{"formula": "Rb2AuSb", "sg": "Cmcm", "xc": "r2SCAN meta-GGA", "unit cell volume (16 atoms) [Å³]": 607.4, "volume per atom [Å³]": 37.96}
{"formula": "cubic LiAg2Sb", "sg": "Fm-3m", "xc": "DFT (PBE)", "unit cell volume [Å³]": 310.7, "number of formula units Z": 4}
{"formula": "rhombohedral NaAsCO", "sg": "R3m", "xc": "r2SCAN meta-GGA", "unit cell volume (hexagonal axes, 12 atoms) [Å³]": 354.6, "volume per atom [Å³]": 29.55}
{"formula": "cubic Ir3Ge7", "sg": "Im-3m", "xc": "DFT (PBE)", "unit cell volume (40 atoms) [Å³]": 678.0}
{"formula": "CdGaSbTe", "sg": "Cm", "xc": "r2SCAN meta-GGA", "unit cell volume (8 atoms) [Å³]": 254.7}
{"formula": "hexagonal BaPt5", "sg": "P6/mmm", "xc": "r2SCAN+SOC", "unit cell volume (Z = 1) [Å³]": 116.2}
{"formula": "tetragonal MgYAgAu", "sg": "I4/mmm", "xc": "HSEsol", "unit cell volume [Å³]": 324.8, "number of atoms in the cell": 16, "volume per atom [Å³]": 20.30}
{"formula": "orthorhombic RbKAgO(NO3)", "sg": "Pca21", "xc": "r2SCAN meta-GGA", "unit cell volume (32 atoms) [Å³]": 572.2, "volume per atom [Å³]": 17.88}
{"formula": "tetragonal EuOBr", "sg": "P4/nmm", "xc": "DFT (PBE)", "unit cell volume [Å³]": 142.6, "number of atoms in the cell": 6, "volume per atom [Å³]": 23.77}
{"formula": "CuAu-ordered InGaSb2", "sg": "P-4m2", "xc": "PET-OMAD-S (machine-learned potential)", "unit cell volume [Å³]": 126.0, "number of formula units Z": 1}
{"formula": "L12 FePd3", "xc": "r2SCAN meta-GGA", "unit cell volume [Å³]": 57.64, "number of atoms in the cell": 4}
{"formula": "tetragonal Be8NiZn4", "sg": "I4/mmm", "xc": "DFT (PBE)", "unit cell volume (Z = 2) [Å³]": 273.5}
{"formula": "tetragonal NiAu", "sg": "P4/nmm", "xc": "EAM (force field)", "unit cell volume [Å³]": 56.13, "number of formula units Z": 2}
{"formula": "antiperovskite Ce3AlC", "xc": "r2SCAN meta-GGA", "unit cell volume [Å³]": 123.9, "number of formula units Z": 1}
{"formula": "orthorhombic BaZnGa", "sg": "Pmma", "xc": "r2SCAN meta-GGA", "unit cell volume [Å³]": 344.9, "number of formula units Z": 4, "volume per atom [Å³]": 28.74}
{"formula": "cubic HfMoBe4", "sg": "F-43m", "xc": "r2SCAN meta-GGA", "unit cell volume [Å³]": 277.2, "number of atoms in the cell": 24}
{"formula": "tetragonal Ra2ZrO4", "sg": "I4/mmm", "xc": "PET-MAD-S 1.6 (machine-learned potential)", "unit cell volume (Z = 2) [Å³]": 254.1}
{"formula": "orthorhombic Sc6Ir2B", "sg": "Immm", "xc": "r2SCAN meta-GGA", "unit cell volume [Å³]": 668.9, "number of formula units Z": 4}
{"formula": "orthorhombic ScTaO4", "sg": "Pnc2", "xc": "r2SCAN meta-GGA", "unit cell volume (Z = 2) [Å³]": 139.7, "volume per atom [Å³]": 11.65}
{"formula": "rhombohedral Ba3Mo2O9", "sg": "R-3m", "xc": "HSE06 hybrid DFT", "unit cell volume (hexagonal axes, 42 atoms) [Å³]": 591.4}
{"formula": "La2Rh4CuBi3", "sg": "P-4m2", "xc": "N12", "unit cell volume [Å³]": 214.9, "number of atoms in the cell": 10}
{"formula": "La2FeTiO6", "sg": "P4/mmm", "xc": "MACE-MPA-0 (machine-learned potential)", "unit cell volume [Å³]": 124.0, "number of formula units Z": 1}
{"formula": "zinc-blende CdSe", "sg": "F-43m", "xc": "PET-OMAD-S (machine-learned potential)", "unit cell volume [Å³]": 225.2, "number of formula units Z": 4}
{"formula": "trigonal Rh3MgIn2", "sg": "P-3m1", "xc": "PET-OMAD-S (machine-learned potential)", "unit cell volume [Å³]": 94.14, "number of atoms in the cell": 6}